Simulation summary

a-Si<sub>40</sub>N<sub>40</sub>O<sub>20</sub>, missing oxygen atom | HSE06 (remark: this method missed its lab check in oxides; a learned potential made the glass) | standard deviation over sites of the vertical level above valence band (charge +2 to +1): 0.45 eV | standard deviation over sites of the vertical level above valence band (charge +1 to 0): 1.10 eV
a-Hf<sub>16.67</sub>Si<sub>16.67</sub>O<sub>66.67</sub>, iron at the silicon position | HSE06 (remark: this method missed its lab check; a learned potential made the glass) | standard deviation over sites of the vertical level above valence band (charge +1 to 0): 1.31 eV | standard deviation over sites of the vertical level above valence band (charge 0 to -1): 0.29 eV | standard deviation over sites of the vertical level above valence band (charge -1 to 0): 0.16 eV | standard deviation over sites of the vertical level above valence band (charge -1 to -2): 0.43 eV | standard deviation over sites of the vertical level above valence band (charge -2 to -1): 0.62 eV | standard deviation over sites of the vertical level above valence band (charge -3 to -2): 0.29 eV
amorphous Al2SiO5, Cu on Al's site | HSE06 (remark: this method missed its lab check; a learned potential made the glass; HSE06 spreads holes too much in silica; only 3 of 6 sites gave a value) | standard deviation over sites of the vertical level above valence band (charge -1 to 0): 0.21 eV